Calculated properties

* hcp Fe [P63/mmc]: HSE06 unit cell volume (2 atoms) 19.18 Å³
* K3VTe2S2 [Fmm2]: r2SCAN+rVV10 unit cell volume (Z = 4) 1046 Å³
* 1T-niobium disulfide [P-3m1]: LDA unit cell volume (Z = 1) 52.99 Å³
* face-centered cubic gold: EAM (force field) unit cell volume 67.92 Å³, number of atoms in the cell 4
* AlPt2TiSr [I-4m2]: MACE-MPA-0 (machine-learned potential) unit cell volume 205.9 Å³, number of formula units Z 2
* Ir2Nb3Zr3 [Pmm2]: PET-OMat-S (machine-learned potential) unit cell volume (8 atoms) 148.6 Å³
* ZnSn2S3 [I4/mmm]: rVV10 unit cell volume 285.3 Å³, number of formula units Z 2
* Heusler MnRu2Si [Fm-3m]: PBE unit cell volume (16 atoms) 206.4 Å³
* W4Ge3 [I4/mmm]: r²SCAN unit cell volume 213.5 Å³, number of atoms in the cell 14, volume per atom 15.25 Å³
* CuCd5 [P4/mmm]: HSE06 (remark: doubtful: it relaxed to a cell whose proportions differ from the given one's by over 8%) unit cell volume (Z = 1) 120.5 Å³
* Cu5Rh [P-3m1]: PBEsol unit cell volume 71.71 Å³, number of atoms in the cell 6
* Al3O5 [Immm]: r²SCAN unit cell volume (16 atoms) 144.3 Å³, volume per atom 9.020 Å³
* CaMn2SbN [Cmcm]: r²SCAN unit cell volume 366.8 Å³, number of atoms in the cell 20
* Hf3MoN6 [P-62m]: r²SCAN unit cell volume 148.2 Å³, number of formula units Z 1
* SnTi3O8 [Immm]: r2SCAN+U unit cell volume 260.9 Å³, number of formula units Z 2, volume per atom 10.87 Å³
* Nb2TaB6 [R-3m]: PBEsol unit cell volume (hexagonal axes) 245.1 Å³, number of atoms in the cell 27
* Al2PdAg [Fm-3m]: revPBE unit cell volume (Z = 4) 253.0 Å³
* PbGe8Si3 [P3m1]: PET-OMAD-S (machine-learned potential) unit cell volume (Z = 1) 279.1 Å³
* SnInPd3Ni3 [Pm]: r²SCAN unit cell volume 115.5 Å³, number of formula units Z 1
* Cr6ZrGe6 [P6/mmm]: PBE unit cell volume 183.3 Å³, number of formula units Z 1
* PbS [I4/mmm]: r2SCAN+rVV10 unit cell volume (Z = 2) 105.0 Å³
* BiPbCs [C222_1]: r²SCAN unit cell volume (Z = 8) 1061 Å³, volume per atom 44.21 Å³
* Na3Bi [Fm-3m]: RPBE unit cell volume (Z = 4) 479.3 Å³
* tantalum (Ta) [Im-3m]: CHGNet 0.3.0 (machine-learned potential) unit cell volume 36.72 Å³, number of atoms in the cell 2
* Al3Co3CuTa2 [Amm2]: r²SCAN unit cell volume 241.2 Å³, number of atoms in the cell 18, volume per atom 13.40 Å³
* Zn2ZrSi [P4/mmm]: r²SCAN unit cell volume (Z = 1) 63.04 Å³
* cubic antiperovskite Sr3GeO: HSE06 unit cell volume 128.6 Å³, number of formula units Z 1
* GaInZnS4 [P6_3mc]: r2SCAN+rVV10 unit cell volume 297.5 Å³, number of atoms in the cell 14, volume per atom 21.25 Å³
* Cu5Ni2 [C2/m]: r²SCAN unit cell volume (14 atoms) 155.7 Å³
* MgH2OCl2 [Pnma]: MACE-MPA-0 (machine-learned potential) unit cell volume (24 atoms) 387.4 Å³
* LuPbO2Cl [P2_1/m]: HSE06 unit cell volume (Z = 2) 195.5 Å³
* B11 AgTi [P4/nmm]: OFR2 unit cell volume (4 atoms) 67.08 Å³